- C14 TbOs₂: r²SCAN elastic constant (C11) 296 GPa, elastic constant (C12) 216 GPa, elastic constant (C13) 184 GPa, elastic constant (C33) 279 GPa, elastic constant (C44) 53.8 GPa
- InGaAlSb3 (Imm2): r2SCAN+rVV10 formation energy -0.20 eV per atom
- tetragonal AuCu₂Mg (I4̄m2): LDA (remark: doubtful: it includes the strain energy of another functional's geometry) formation energy -0.23 eV per atom
- hexagonal manganese monogermanide (P6₃/mmc): r²SCAN colour CIELAB (L*) 76, colour CIELAB (a*) -2, colour CIELAB (b*) 1, colour CIELAB (C*) 2
- 1L-WSSe/1L-HfSe₂: r2SCAN+rVV10 binding energy 15.8 meV/Å², spacing 3.51 Å, interface dipole -0.0697 eV
- cubic Pt₇Cu (Fm3̄m), dilute Si solute: r²SCAN (remark: it replaces Pt; with a chemical potential of -0.02 eV for the replaced atom) heat of solution from its element -1.22 eV
- Ba2TaNb4O9 (P4/mmm): r²SCAN field gradient Vzz (Ba) -0.53 ×10²¹ V/m², field gradient's asymmetry (Ba) 0.00, quadrupole coupling size (Ba) 3.04 MHz, highest NQR line (Ba) 1.52 MHz, field gradient Vzz (Ta) -34.7 ×10²¹ V/m², field gradient's asymmetry (Ta) 0.00
- tetragonal ordered Mg₀.₄Cd₀.₂Zn₀.₄Se (I4̄m2): LDA formation energy -0.83 eV per atom
- orthorhombic VGa (Cmcm), biaxially strained by -1.5% in the (001) plane: r²SCAN density of states within about 0.2 eV of the Fermi level 0.440 states/eV per atom, mean Fermi velocity 3.064 10⁵ m/s, energy relative to the unstrained cell 4.604 meV/atom, mean in-plane stress, positive in tension -3.723 GPa
- rhombohedral SnBi₂PbO₆ (R3): HSE (remark: doubtful: it includes the strain energy of another functional's geometry) formation energy -1.22 eV per atom
- YW2MoO8 (P2/c): r2SCAN+U distance to the next valence band of its spin 0.00 eV
- Y7Mn8ScTe8O48 (P-1): r2SCAN+U (remark: the magnetic order is undecided) largest atomic moment 3.36 μB, magnetisation 0.00 T, lead of parallel spins over the best other order -1 meV per magnetic atom
- monoclinic SmEr₃S₆ (P2₁/m): r²SCAN isochoric specific heat at 298 K 0.273 J/(g K)
- monoclinic YZrNbO₆ (P2/c): r²SCAN volume 11.9 Å³ per atom
- RbLiCeO3 (Cmcm): r²SCAN bulk modulus 59 GPa
- tetragonal V₄Cr₅ (I4/mmm): r²SCAN net magnetic moment 0.00 μB per atom